Simulation summary

r²SCAN predicts that Ca2Fe6P5 (#139) has a Bader volume averaged over Ca sites of 13.5 Å³, a Bader volume averaged over Fe sites of 11.4 Å³ and a Bader volume averaged over P sites of 20.8 Å³.